{"compound": "Zr-Cu-Al-Ni glass (35 at.% Cu, 15 at.% Al and 10 at.% Ni, balance Zr)", "method": "DFT-r2SCAN", "remark": "a learned potential made the glass; this method failed its lab check", "total thermal conductivity κ_tot at 600 K [W/m-K]": 8.84}
{"compound": "CsRb₅BaBi₄Zr₄O₁₈", "space_group": "P2/m", "method": "DFT-r2SCAN", "total magnetic moment per atom [μB/atom]": 0.0}